Computed values

We ran rMS-RPBEl on WAu4 (I4/mmm) (remark: doubtful: it includes the strain energy of another functional's geometry) and found that its E_f is 0.2 eV atom⁻¹.

We ran r²SCAN on intermetallic TaNb6Ir (Cmmm, No. 65) and found that its E_f is -0.2 eV atom⁻¹.

When Li16Hf8WMo7O48 (R3, No. 146) is calculated with r²SCAN+U, the E_f is -2.7 eV atom⁻¹.

When HgGaAlSiAs4 (I-4) is calculated with r²SCAN+rVV10, the E_f is -0.3 eV atom⁻¹.

We ran HSE on the strontium scandium hafnium oxide SrSc2HfO6 (R-3, No. 148) and found that its E_f is -3.5 eV atom⁻¹.

We ran r²SCAN on Cu3GeCl2F6 (C2/m, No. 12) and found that its E_f is -1.7 eV atom⁻¹.

We ran GGA-PBEsol on intermetallic VFeIrPt (Pmmm, No. 47) (remark: doubtful) and found that its E_f is -0.4 eV atom⁻¹.

When Cu2CdTiSTe3 (Cm, No. 8) is calculated with HSE, the E_f is -0.5 eV atom⁻¹.

We ran r²SCAN on the cesium sodium copper fluoride CsNa4Cu3F12 (Im-3, No. 204) and found that its E_f is -2.4 eV atom⁻¹.

We ran PET-OMat-S (machine-learned potential) on intermetallic BaAg2AlSn (Imm2, No. 44) and found that its E_f is -0.3 eV atom⁻¹.

We ran r²SCAN on the niobium palladium selenide Nb2PdSe5 (C2/m, No. 12) and found that its E_f is -0.9 eV atom⁻¹.

When intermetallic ZrRhAl2 (Cmcm, No. 63) is calculated with AM05, the E_f is -0.8 eV atom⁻¹.

When BeIn2SiN4 (I-42m, No. 121) is calculated with LDA (remark: doubtful: it includes the strain energy of another functional's geometry), the E_f is -0.7 eV atom⁻¹.

We ran r²SCAN+rVV10 on YAu4P2F (Cmce, No. 64) and found that its E_f is -1.0 eV atom⁻¹.

We ran PET-OMat-S (machine-learned potential) on intermetallic Ta4W4TiRu (P-1, No. 2) and found that its E_f is -0.1 eV atom⁻¹.

When the cesium cadmium oxide Cs2CdO2 (I4/mmm, No. 139) is calculated with TM, the E_f is -1.1 eV atom⁻¹.

We ran r²SCAN+U on the barium neodymium manganese oxide BaNd2Mn2O7 (I4/mmm, No. 139) and found that its E_f is -3.0 eV atom⁻¹.

When the magnesium zirconium selenide MgZrSe2 (P63/mmc, No. 194) is calculated with LDA (remark: doubtful: it includes the strain energy of another functional's geometry), the E_f is -1.3 eV atom⁻¹.

When RhCuAl (Fmmm) is calculated with GGA-PBEsol, the E_f is -0.3 eV atom⁻¹.

When ZrTeS4 (Pmn21, No. 31) is calculated with r²SCAN+rVV10, the E_f is -0.9 eV atom⁻¹.

We ran r²SCAN on CaC2-type LaC2 and found that its E_f is -0.3 eV atom⁻¹. As measured, it has a formation enthalpy of -17 kcal/mol, or -0.246 eV/atom (298 K).

We ran r²SCAN+rVV10 on Si2Se (Imma) and found that its E_f is -0.1 eV atom⁻¹.

We ran HSE on intermetallic MoGaAl (Cmcm, No. 63) and found that its E_f is -0.3 eV atom⁻¹.

When Al7Ge13Si4Te8 (P3m1, No. 156) is calculated with optB86b-vdW, the E_f is -0.2 eV atom⁻¹.